We ran r²SCAN on LiSn<sub>2</sub>I<sub>5</sub> [#5] and found that its unit cell volume (16 atoms) is 641.7 Å³.
We ran r²SCAN on MgCdZn<sub>4</sub>S<sub>2</sub>Se<sub>4</sub> [#1] and found that its unit cell volume (Z = 1) is 277.0 Å³.
We ran r²SCAN on YIr<sub>4</sub>Si<sub>2</sub> [#136] and found that its unit cell volume is 219.0 Å³ and its number of atoms in the cell is 14.
When CSe<sub>2</sub> [#122] is calculated with r2SCAN+rVV10, the unit cell volume (12 atoms) is 226.8 Å³.
We ran PBE0 on sulvanite Cu<sub>3</sub>VS<sub>4</sub> and found that its unit cell volume (Z = 1) is 162.1 Å³.
When AgInSe<sub>2</sub> [#166] is calculated with PET-OMAD-S (machine-learned potential), the unit cell volume (hexagonal axes, Z = 3) is 260.0 Å³.
We ran optB86b-vdW on LiPbCl<sub>3</sub> [#6] and found that its unit cell volume is 135.5 Å³ and its number of atoms in the cell is 5.
We ran SG4 on KIn3As2Se2 [P-4m2] and found that its unit cell volume is 252.8 Å³, its number of atoms in the cell is 8 and its volume per atom is 31.61 Å³.
When Ga<sub>2</sub>TeSe<sub>2</sub> [#8] is calculated with vdW-DF2, the unit cell volume (20 atoms) is 625.7 Å³ and the volume per atom is 31.29 Å³.
When TiO [#187] is calculated with PBEsol, the unit cell volume is 18.82 Å³, the number of atoms in the cell is 2 and the volume per atom is 9.410 Å³.
We ran HSE06 on NaCuZrSe<sub>3</sub> [#62] and found that its unit cell volume (Z = 4) is 545.0 Å³.
We ran r²SCAN on BeCo<sub>2</sub>Si [#123] and found that its unit cell volume (4 atoms) is 37.41 Å³ and its volume per atom is 9.352 Å³.